At the r²SCAN level, Ag4 Au1 F5 (#71) shows a distance to the convex hull of 119 meV per atom, a cohesive energy (E_coh) of 2.92 eV atom⁻¹, a total DOS at the Fermi energy of 0.09 per eV per atom, an unenhanced Sommerfeld coefficient γ of 2.1 mJ/(mol K²), a crystallographic density Dx of 7.69 g/cc and a formation enthalpy with spin-orbit coupling of -0.982 eV atom⁻¹.

According to PBEsol+DMFT, FeB-type manganese monoboride (MnB) (#62) (+2% biaxial strain in the (100) plane) has a Sommerfeld constant of 24.98 mJ/(mol K²). Measurements on unstrained MnB (Pnma) find a Sommerfeld coefficient of 5.48 mJ/(mol K²).